First-principles data

delafossite PdCoO2 [R-3m] was studied in DFT-LDA, where its unit cell volume (hexagonal axes, Z = 3) equals 117.7 Å³ and its volume per atom equals 9.807 Å³.